| compound | space group | functional | calculated band gap E<sub>g</sub> [eV] |
|---|---|---|---|
| Zr3PtPdNiAl3 | P-6 | r2SCAN | 0.0 |